Crystal & Symmetry & Case & Functional & Theoretical electronic band gap [eV] \\
\hline
CrPb2NaCl8 & P2/m & - & DFT-HSE06 & 3.0 \\
BiMnO(AsO4) & P-1 & - & DFT-HSE06 & 3.6 \\
chi-Co3W & - & (0001) plane strained biaxially by +2.4% & optB86b-vdW & 0.0 \\
GeSi2O6 & C222 & - & PBE0@PBE & 7.4 \\